DFT results

* ordered Al0.25Ga0.75SBr [Cm, monoclinic]: HSE06+D3 average distance from the Br site to its first coordination shell 2.263 angstrom